Calculated properties

## argutite (germanium(IV) oxide)
GGA-PBEsol results
volume of the unit cell (Z = 2): 58.41 Å³
volume per atom: 9.736 Å³

## GeHfPd5 (P4/mmm)
r²SCAN results
volume of the unit cell (Z = 1): 112.1 Å³

## Fe2RuV (P4/mmm)
LDA results
remark: doubtful
volume of the unit cell: 45.09 Å³
number of formula units Z: 1
volume per atom: 11.27 Å³

## F3LiTa (R-3)
GGA-PBE results
volume of the unit cell (hexagonal axes, Z = 6): 331.2 Å³
volume per atom: 11.04 Å³

## T2-Al2C2Mg
PET-OMAD-S (machine-learned potential) results
volume of the unit cell (5 atoms): 56.72 Å³
volume per atom: 11.34 Å³

## FeOCl-type titanium nitride iodide
PBE+D3(BJ) results
volume of the unit cell (6 atoms): 122.6 Å³

## Ag6InLiS4 (I222)
GGA-PBEsol results
volume of the unit cell: 542.2 Å³
number of atoms in the cell: 24

## MnZn13 (C2/m)
SevenNet-l3i5 (machine-learned potential) results
volume of the unit cell: 419.1 Å³
number of atoms in the cell: 28

## AlAsIn2P2 (Imm2)
GGA-PBEsol results
volume of the unit cell (12 atoms): 293.4 Å³

## Mg6Zr2C (R-3m)
r²SCAN results
volume of the unit cell (hexagonal axes, 27 atoms): 575.4 Å³

## Sc2Sn (P4/nmm)
OFR2 results
volume of the unit cell: 140.0 Å³
number of formula units Z: 2

## Na2TeO4 (sodium tellurate(VI)) (C2/c)
GGA-PBE results
volume of the unit cell (28 atoms): 392.6 Å³
volume per atom: 14.02 Å³

## Al2Se3 (Cc)
HSE06 results
volume of the unit cell (20 atoms): 507.8 Å³

## SrO4 (P2/m)
rVV10 results
volume of the unit cell: 74.68 Å³
number of atoms in the cell: 5

## EuCO3 (europous carbonate) (R-3c)
r²SCAN results
volume of the unit cell (hexagonal axes): 428.1 Å³
number of formula units Z: 6

## Ca7InN4 (Pbam)
r²SCAN results
volume of the unit cell: 501.8 Å³
number of formula units Z: 2
volume per atom: 20.91 Å³

## NbRb3Se3Te (Cmc21)
GGA-PBEsol results
volume of the unit cell: 1167 Å³
number of atoms in the cell: 32

## BaCoEr2O5 (Immm)
GGA-PBEsol results
volume of the unit cell: 235.1 Å³
number of formula units Z: 2

## LiNbO5Si (Cc)
r²SCAN results
volume of the unit cell: 385.3 Å³
number of atoms in the cell: 32

## BaLa2O5Sc (Immm)
r²SCAN results
volume of the unit cell (18 atoms): 291.2 Å³
volume per atom: 16.18 Å³

## orthorhombic copper metagermanate
r²SCAN+U results
volume of the unit cell (10 atoms): 120.7 Å³

## AlCr3Pt12 (P4/mmm)
GGA-PBEsol results
volume of the unit cell (Z = 1): 231.0 Å³

## ScPdPtSn (F-43m)
PET-MAD-S 1.6 (machine-learned potential) results
volume of the unit cell (16 atoms): 282.3 Å³
volume per atom: 17.65 Å³

## BGa2NSb2 (Imm2)
GGA-PBEsol results
volume of the unit cell (Z = 2): 214.9 Å³

## MgZnO2 (Pmma)
GGA-PBEsol results
volume of the unit cell: 152.4 Å³
number of atoms in the cell: 16

## Hg2Se2SnTe (Immm)
GGA-PBEsol results
volume of the unit cell (12 atoms): 303.0 Å³

## Ag2O2Te (P21/c)
r²SCAN+rVV10 results
volume of the unit cell (Z = 16): 1270 Å³

## Mg4Pt3AuGa2 (C2)
r²SCAN+SOC results
volume of the unit cell (20 atoms): 353.5 Å³
volume per atom: 17.67 Å³

## SrTl (Pm-3m)
PBE+D3 results
volume of the unit cell: 68.12 Å³
number of formula units Z: 1

## Ge4MnRh2 (P4/mmm)
SevenNet-l3i5 (machine-learned potential) results
volume of the unit cell: 110.8 Å³
number of atoms in the cell: 7

## CTiV (P21/m)
PET-OMat-S (machine-learned potential) results
volume of the unit cell: 71.94 Å³
number of atoms in the cell: 6

## B4Hf2N3Sc3 (R-3m)
r²SCAN results
volume of the unit cell (hexagonal axes): 385.2 Å³
number of atoms in the cell: 36